{"compound": "Al2InP3", "space_group": "No. 9", "system": "holes", "method": "HSE06 with spin–orbit coupling", "maximum S²σ/τ at 300 K [×10¹⁰ W/(m K² s)]": 18, "maximum S²σ/τ at 600 K [×10¹⁰ W/(m K² s)]": 51, "maximum S²σ/τ at 900 K [×10¹⁰ W/(m K² s)]": 81}
{"compound": "Pt3P2", "space_group": "No. 15", "method": "r2SCAN", "Vzz(P) [×10²¹ V/m²]": -2.80, "phosphorus electric field gradient (EFG) asymmetry parameter": 0.60}
{"compound": "CaSnIrO6", "space_group": "P-31c", "system": "at 300 K", "method": "r2SCAN", "median heat-carrier speed in the most thermally conductive direction [km s⁻¹]": 2.2, "median τ of heat-carrying phonons along the κ_max direction [ps]": 13}
{"compound": "Ca3In2As4", "space_group": "Pnnm", "system": "at 600 K", "method": "r²SCAN+rVV10", "median free path of the heat carriers [nm]": 11, "thermal-conductivity-weighted median phonon group velocity [km s⁻¹]": 2.3, "median τ of heat-carrying phonons [ps]": 4.6}
{"compound": "ZnIr4Sr2Sb3", "space_group": "No. 115", "method": "r2SCAN", "(ρλ)_max (worst transport axis) [×10⁻¹⁶ Ω m²]": 36.0}
{"compound": "Y3Ni2Ge4", "space_group": "C2/m", "method": "r2SCAN", "R at λ = 450 nm [%]": 45, "R at λ = 550 nm [%]": 43, "R at λ = 633 nm [%]": 46, "R at λ = 650 nm [%]": 47}
{"compound": "B5P3AsSb", "space_group": "R3m", "method": "r2SCAN", "lowest zone-center optical phonon frequency (negative if imaginary) [1/cm]": 97.79, "300 K lattice thermal conductivity (LTC) transverse to the c axis [W/(m K)]": 205.9}
{"compound": "Pd2Lu2Ge", "space_group": "No. 71", "method": "PBEsol", "D(E) averaged from about 0.2 eV below to about 0.2 eV above EF [states/eV per atom]": 0.612, "G_Hill [GPa]": 34.52, "VRH Young's modulus [GPa]": 94.28, "direction-averaged Drude plasma frequency [eV]": 4.321, "ρ × λ (directional average) [10⁻¹⁶ Ω m²]": 13.22, "Poisson's ratio (Voigt–Reuss–Hill average)": 0.365}
{"compound": "CoW4Ti9", "space_group": "No. 194", "method": "r2SCAN", "absorptive part ε2 of the interband dielectric function averaged from 800 to 2500 nm": 51}
{"compound": "Ga2Cu2SeS3", "space_group": "No. 5", "system": "holes", "method": "HSE06 with spin–orbit coupling", "peak thermoelectric power factor per relaxation time at 300 K for a thermopower magnitude of 100 μV/K or more [×10¹⁰ W/(m K² s)]": 13}
{"compound": "AlNi2La2", "space_group": "No. 71", "method": "MS-B86bl", "volume [Å^3/atom]": 21}
{"compound": "Mg2NiIr3Sn4", "space_group": "P-4m2", "system": "119Sn Mössbauer spectrum", "method": "r2SCAN", "site-averaged isomer shift δIS (CaSnO3 or SnO2 reference) [mm/s]": 1.52}